First-principles data

We ran PET-OMAD-S (machine-learned potential) on Sc<sub>2</sub>HfGaC (P4/mmm) and found that its volume is 17 Å³ per atom.
We ran r²SCAN+rVV10 on Sn<sub>3</sub>S<sub>2</sub>Se<sub>2</sub>Te<sub>2</sub> (P3m1) and found that its lowest optical phonon at the zone centre (negative if imaginary) is 18.20 cm⁻¹.
We ran DFT-r2SCAN on ThPtAl<sub>4</sub>Ge<sub>2</sub> (R-3m) and found that its interband ε2 (0.5 eV) is 12, its interband ε2 (0.75 eV) is 21, its interband ε2 (1 eV) is 22, its interband ε2 (1.25 eV) is 20, its interband ε2 (1.5 eV) is 19 and its interband ε2 (2 eV) is 25.
We ran r²SCAN+rVV10 on cubic LaPt<sub>2</sub>(100) deposited on rhombohedral LaCuO<sub>2</sub>(01-12) and found that its shortest distance across is 2.28 Å and its interface dipole is -0.20 eV.